{"formula": "Tl₅SrTiTaSe₈", "sg": "P2", "xc": "r²SCAN+rVV10", "unit cell volume [Å³]": 477.1, "number of formula units Z": 1}
{"formula": "AuGa₂", "sg": "Fm3̄m", "xc": "RPBE", "unit cell volume (12 atoms) [Å³]": 248.1}
{"formula": "LiPt₂Ga", "sg": "Fm3̄m", "xc": "r²SCAN", "unit cell volume (Z = 4) [Å³]": 216.0}
{"formula": "Ag₂ZnCl₄", "sg": "I4̄2m", "xc": "r²SCAN", "unit cell volume [Å³]": 386.0, "number of atoms in the cell": 14}